Computed values

When Zr5Sb3Se in P6_3/mcm is calculated with DFT-r2SCAN, the rigidity modulus is 50.7 GPa, the Young's modulus is 133 GPa, the lateral contraction ratio ν is 0.31, the D_calc is 7.71 g/cm^3, the K is 117 GPa and the universal anisotropy index A^U is 0.11.